Simulation summary

At the r2SCAN+D3(BJ)-ATM level, Mg4S2I3Br (space group Cm, no. 8) (remark: doubtful) shows a conduction-band effective mass of 0.44 m0.

According to r²SCAN, KAuSe2O8 (space group C2/m, no. 12) has a conduction-band effective mass of 1.90 m0.

According to GGA-PBEsol, IrLu3O6 (space group R-3, no. 148) (remark: doubtful) has a conduction-band effective mass of 2.61 m0.

At the r2SCAN+rVV10 level, BaSi2As2 (space group P4_2mc, no. 105) shows a conduction-band effective mass of 0.50 m0.

At the HSE level, yttrium(III) bromide (YBr3) (space group Pmmn, no. 59) shows a conduction-band effective mass of 0.93 m0.

According to r²SCAN, Cr2GdNaO8 (space group I-4m2, no. 119) has a conduction-band effective mass of 1.20 m0.

At the r2SCAN+U level, AgVO(AsO4) (space group P21/c) shows a conduction-band effective mass of 3.70 m0.

According to r²SCAN, Ti2CdMgO6 (space group R3, no. 146) has a conduction-band effective mass of 3.80 m0.

At the r²SCAN level, CuScSe2 (space group R-3m, no. 166) shows a conduction-band effective mass of 0.75 m0.

According to r²SCAN, RuFeV2As2 (space group Pm, no. 6) has a conduction-band effective mass of 0.56 m0.

At the r2SCAN+rVV10 level, FrCeSe2 (space group R-3m) shows a conduction-band effective mass of 3.40 m0.

According to r²SCAN, hexalithium disilicate (Li6Si2O7) (space group P-42_1m, no. 113) has a conduction-band effective mass of 0.66 m0.

At the HSE level, Cs2Cu2Cd2Se3S (space group Cm) (+1.5% uniaxial strain along [100]) shows a conduction-band effective mass of 0.29 m0.

According to r²SCAN, ThOS (space group P4/nmm) has a conduction-band effective mass of 0.52 m0.

At the r²SCAN level, Ag2Na3HP4O14 (space group P-1, no. 2) shows a conduction-band effective mass of 13.00 m0.

According to r2SCAN+rVV10, selenium monochloride (Se2Cl2) (space group P2_1/c, no. 14) has a conduction-band effective mass of 1.50 m0.

At the LAK level, AlGa4As3Sb2 (space group Imm2, no. 44) (P = 1 GPa) (remark: doubtful) shows a conduction-band effective mass of 0.08 m0.

According to r2SCAN+rVV10, RbK3Ag2Bi2 (space group Pm) has a conduction-band effective mass of 0.24 m0.

Measurements on Ne (solid, Fm-3m) find an electron mass of 0.5 m_e (from Wannier series of Xe impurity, impurity exciton spectra). At the r2SCAN+D3(BJ) level, Ne (space group Im-3m) shows a conduction-band effective mass of 0.76 m0.

At the r2SCAN+rVV10 level, strontium thioindate (SrIn2S4) (space group Cccm, no. 66) shows a conduction-band effective mass of 0.31 m0.

According to r²SCAN, calcium zirconium oxide (CaZrO3) (space group R-3, no. 148) has a conduction-band effective mass of 2.70 m0.

According to r²SCAN, NH4CsBr2 (space group I4_1/amd, no. 141) has a conduction-band effective mass of 0.41 m0.

According to r2SCAN+SOC, Be4RbAs3 (space group P4/mmm, no. 123) (at the lattice parameters of CsBe4As3) has a conduction-band effective mass of 0.39 m0.

At the rVV10 level, Mg2GeZnO4 (space group Pmm2) shows a conduction-band effective mass of 0.39 m0.

According to r²SCAN, Na5AuO2(CO3) (space group Pmm2) has a conduction-band effective mass of 0.91 m0.

At the r2SCAN+rVV10 level, AuSeO4 (space group P-1) shows a conduction-band effective mass of 2.80 m0.

At the r²SCAN level, Y2SrSe4 (space group P2/m, no. 10) shows a conduction-band effective mass of 0.44 m0.

According to r²SCAN, brannerite-type zinc metavanadate (under biaxial strain of +3% in the (010) plane, other dimensions fixed) (remark: doubtful) has a conduction-band effective mass of 1.93 m0.

According to r2SCAN+U+rVV10, MnSrCsBr5 (space group C2/c, no. 15) has a conduction-band effective mass of 0.39 m0.

According to r2SCAN+D4, potassium hexafluoroarsenate(V) (KAsF6) (space group C2/m, no. 12) has a conduction-band effective mass of 0.88 m0.

At the r2SCAN+rVV10 level, TlSe-type thallium indium sulfide (space group I4/mcm, no. 140) shows a conduction-band effective mass of 0.41 m0.

At the r²SCAN level, SnSi5N8 (space group Pm, no. 6) shows a conduction-band effective mass of 0.53 m0.